{"compound": "DyPd2Ga", "space_group": "P63/mmc", "method": "PBE", "bulk modulus [GPa]": 107}
{"compound": "UIn3", "space_group": "Pm-3m", "system": "no spin", "method": "r²SCAN", "bulk modulus [GPa]": 80}
{"compound": "cubic Mo3Ti", "space_group": "Pm-3n", "method": "r²SCAN", "bulk modulus [GPa]": 225}
{"compound": "tetragonal CaPd2Ge2", "space_group": "I4/mmm", "method": "PET-OMAD-S (machine-learned potential)", "bulk modulus [GPa]": 92}